| crystal | symmetry | method | result |
|---|---|---|---|
| Co2 O7 Pd2 | Fd-3m | DFT-r2SCAN | Curie temp. 170 K; mean-field ordering temperature 215 K; Weiss constant θ 215 K; energy width of the spin-wave spectrum 76 meV |
| Se1 Y8 | P-62m | DFT-r2SCAN | Curie temp. 115 K; mean-field ordering temperature 145 K; Weiss constant θ -57 K; energy width of the spin-wave spectrum 168 meV |
| Ag2FeF6 | P42/mnm | DFT-r2SCAN | Curie temp. 216 K; mean-field ordering temperature 286 K; Weiss constant θ 286 K; energy width of the spin-wave spectrum 52 meV |
| Cd1 Cr1 F6 | R-3 | r2SCAN+U | Curie temp. 2.1 K; mean-field ordering temperature 3.1 K; Weiss constant θ 3.1 K; energy width of the spin-wave spectrum 1.7 meV; spin-wave stiffness constant D 2.7 meV Å²; magnetic exchange stiffness (Aex) 0.02 pJ/m |
| MnRuSi2 | Pmma | DFT-r2SCAN | Curie temp. 170 K; mean-field ordering temperature 209 K; Weiss constant θ 209 K |
| Co4 Sc1 Zr1 | F-43m | DFT-r2SCAN | Curie temp. 542 K; mean-field ordering temperature 897 K; Weiss constant θ 897 K; energy width of the spin-wave spectrum 687 meV |
| C6 Cs2 Fe1 N6 Na1 | P21/c | DFT-r2SCAN | Curie temp. 0.86 K; mean-field ordering temperature 1.1 K; Weiss constant θ 1.1 K; energy width of the spin-wave spectrum 0.84 meV; spin-wave stiffness constant D 5.4 meV Å²; magnetic exchange stiffness (Aex) 0.01 pJ/m |